First-principles data

Within r²SCAN, Ta4Mo2Zn3Ga [Amm2] is found to have a cell volume (20 atoms) of 315.4 Å³. SnTiN2 [R-3m] was studied in PBEsol, where its unit cell volume (hexagonal axes) equals 144.6 Å³, its number of atoms in the cell equals 12 and its volume per atom equals 12.05 Å³. wurtzite magnesia [P63mc, no. 186] was studied in rigid-ion Morse (force field), where its unit cell volume (4 atoms) equals 48.24 Å³. cesium tetraiodoferrate(III) (CsFeI4) [P21/c, no. 14] was studied in r2SCAN+U+rVV10, where its conventional cell volume equals 1035 Å³ and its number of atoms in the cell equals 24.